{"formula": "tetragonal AlAg₄", "sg": "I4/m", "xc": "optPBE-vdW", "cell volume V [Å³]": 174.7, "number of formula units Z": 2}
{"formula": "orthorhombic Al₂CuCo", "sg": "Imm2", "xc": "DFT-LDA", "cell volume V [Å³]": 94.69, "number of atoms in the cell": 8}